Simulation summary

- cubic Laves phase LaAl2 (space group Fd-3m): r2SCAN+rVV10 unit cell volume (Z = 8) 533.5 Å³
- Ga2AlP3 (space group No. 156): PW91 unit cell volume (6 atoms) 126.7 Å³
- CuMg30ZnO32 (space group P4/mmm): r2SCAN unit cell volume (64 atoms) 595.8 Å³
- RuFeCoGa (space group No. 131): r2SCAN unit cell volume 100.1 Å³, number of formula units Z 2
- LaIrIn3 (space group No. 107): PBEsol unit cell volume 238.8 Å³, number of atoms in the cell 10, volume per atom 23.88 Å³
- LuHBr2 (space group No. 160): vdW-DF-cx unit cell volume (hexagonal axes) 249.6 Å³, number of atoms in the cell 12
- WMo3S8 (space group No. 160): HSE06+D3 unit cell volume (hexagonal axes) 598.7 Å³, number of atoms in the cell 36
- CsLaW2O8 (space group No. 15): HSE06 unit cell volume (Z = 4) 711.8 Å³, volume per atom 14.83 Å³
- Li8Sr3Ca3Si4N12 (space group No. 3): r2SCAN unit cell volume (30 atoms) 351.6 Å³
- ZnGa2GeN4 (space group No. 31): r2SCAN+rVV10 unit cell volume (16 atoms) 181.4 Å³
- Sc4CoRu3C8 (space group No. 121): HSE06 unit cell volume 355.3 Å³, number of atoms in the cell 32, volume per atom 11.10 Å³
- KNaTeBr6 (space group No. 149): r2SCAN unit cell volume 329.5 Å³, number of formula units Z 1